At the r2SCAN+U level, Sr3Mn2FeO9 (P-3m1) (temp. 300 K) shows a wavenumber below which vibrational modes carry 50% of the heat current of 90 1/cm and a wavenumber below which vibrational modes carry 90% of the heat current of 259 1/cm. According to HSE06, as a correction to r2SCAN+rVV10, the (110) surface plane of ordered Ga0.75Al0.25Sb (P-43m) has a surface HSE06-calculated ionization energy (IE) of 4.88 eV and a HSE06 electron affinity of the most stable surface of 3.73 eV. According to r2SCAN+U, MnTi3O8 (P63mc) has an elastic constant C11 of 316 GPa, an elastic constant C12 of 108 GPa, an elastic constant C13 of 84.1 GPa, an elastic constant C33 of 201 GPa and an elastic constant C44 of 59.7 GPa. According to DFT (r2SCAN), BaCaCu2Zn2 (P-3m1) has a formation enthalpy of -0.1 eV atom⁻¹. At the DFT (r2SCAN) level, La2Rh5Ga4 (Fmmm) shows a DOS at the Fermi level of 0.41 per eV per atom. According to PET-OMAD-S (machine-learned potential), WVSiGe3 (Amm2) has a lowest ω_opt(Γ) (< 0 if imaginary) of 145.8 1/cm. According to r2SCAN+rVV10, HfN(100) with a HfB2(10-11) overlayer has a work of separation of 2.61 J m⁻², a minimum interfacial distance of 2.32 Å and a CPD of 2.24 eV. According to DFT (r2SCAN), Fe4GaTe (P-62m) has a site magnetic moment (max.) of 2.74 Bohr magnetons, a volume magnetization μ0M of 1.20 T, a Fermi-level spin polarization magnitude of 38 % and an energy gain of the FM state over the most stable alternative spin configuration of 14 meV per magnetic atom. At the DFT (r2SCAN) level, TiTaNb (P3m1) shows a volume of 18 Å³ per atom. According to DFT (r2SCAN), PbP2O7 (P21) has an effective mass of electrons of 0.69 m_e. According to DFT (r2SCAN), ordered Mg0.5Cd0.5 (P4/mmm) (using the PdCd cell parameters) has a theoretical VBM–CBM gap of 0.0 eV. According to hybrid DFT (HSE06), BaZrN2 (P4/nmm) has a volume of 18 Å³ per atom.